Simulation summary

CdHg3Se2Te2 (space group Cmm2) | BEEF-vdW | cell volume (16 atoms) 556.2 Å³